{"compound": "SrCu₃Ag₂", "space_group": "Imm2", "method": "r²SCAN", "mean nearest-neighbour (NN) distance of copper for a coordination number of 6 [Å]": 2.657}